First-principles data

Within DFT (r2SCAN), Hf2NiSi (space group P21/m, no. 11) is found to have an interband ε2 (3 eV) of 11 and an interband ε2 (5 eV) of 9.1.
NiZn4 (space group I4/m, no. 87) was studied in DFT (r2SCAN), where its interband ε2 (0.5 eV) equals 68, its interband ε2 (0.75 eV) equals 55, its interband ε2 (1 eV) equals 41, its interband ε2 (1.25 eV) equals 31, its interband ε2 (1.5 eV) equals 25 and its interband ε2 (2 eV) equals 26.
Ca5MgPd6 (space group Immm) was studied in DFT (r2SCAN), where its interband ε2 (3 eV) equals 5.1 and its interband ε2 (5 eV) equals 4.0.
Within DFT (r2SCAN), Sc2AgAl8 (space group P4/mmm, no. 123) is found to have an interband ε2 (0.5 eV) of 49, an interband ε2 (0.75 eV) of 43, an interband ε2 (1 eV) of 28, an interband ε2 (1.25 eV) of 29, an interband ε2 (1.5 eV) of 25 and an interband ε2 (2 eV) of 28.
Within DFT (r2SCAN), TiMoAl6 (space group P4/mmm, no. 123) is found to have an interband ε2 (0.5 eV) of 9.7, an interband ε2 (0.75 eV) of 28, an interband ε2 (1 eV) of 18, an interband ε2 (1.25 eV) of 19, an interband ε2 (1.5 eV) of 29 and an interband ε2 (2 eV) of 20.
Rh8InSb2 (space group Immm, no. 71) was studied in DFT (r2SCAN), where its interband ε2 (3 eV) equals 13 and its interband ε2 (5 eV) equals 5.9.
Within DFT (r2SCAN), Ca3In11 (space group Immm, no. 71) is found to have an interband ε2 (3 eV) of 12 and an interband ε2 (5 eV) of 3.3.
YMnC2 (space group Amm2, no. 38) was studied in DFT (r2SCAN), where its interband ε2 (0.5 eV) equals 1.7, its interband ε2 (0.75 eV) equals 5.2, its interband ε2 (1 eV) equals 6.3, its interband ε2 (1.25 eV) equals 7.5, its interband ε2 (1.5 eV) equals 11 and its interband ε2 (2 eV) equals 14.